First-principles data

With PBE+D3(BJ), we obtain for In4Te2SeS in Pm a cell volume of 247.7 Å³ and a number of formula units Z of 1. Calculations on B1 ZrN with DFT (LDA) yield a volume of the unit cell of 92.46 Å³ and a number of formula units Z of 4. With DFT-r2SCAN, we obtain for ZnSb2 in P21/c a volume of the unit cell (24 atoms) of 744.7 Å³. Calculations on Al2NiTa in I-4m2 with PET-MAD-S 1.6 (machine-learned potential) yield a unit cell volume of 115.5 Å³, a number of atoms in the cell of 8 and a volume per atom of 14.44 Å³.